First-principles data

Compound  Symmetry  Method  Remark  Average electron effective mass [m_e]
K3RbI4  Cmmm  LDA  -  0.32
thallium magnesium uranium selenide (Tl2MgUSe4)  #10  r2SCAN+rVV10  -  3.00
silver mercury gallium telluride (AgHg2GaTe4)  #121  r2SCAN+rVV10  -  0.03
SrCaAsCl  #160  r2SCAN+rVV10  -  0.47
delafossite AgInO2  R-3m  PBEsol  doubtful: the gap is so narrow that the bands may be inverted  0.30
CuMgP2O7  #2  r2SCAN  -  30.00
Bi3SbS3Te3  #6  r2SCAN+D3(BJ)  -  0.20
C2H10K4N2OPbSe4  #2  r2SCAN+rVV10  -  1.70
Ga7P5Sb2  R3m  HSE06  -  0.13
lead hafnium oxide (PbHfO3)  #38  PBEsol+U  -  0.33
CsCdPuSe3  Cmcm  r2SCAN+rVV10  -  4.30
V3O7(OH)  #11  r2SCAN+rVV10  -  2.80
Be2Cl3I  Cm  r2SCAN+D3(BJ)  -  0.66
ZnGeN2  R-3m  HSE06  -  0.33
Tl2ZrCl4IBr  Cm  SOGGA  -  1.75
CsZr2(PO4)3  R-3c  r2SCAN  -  5.20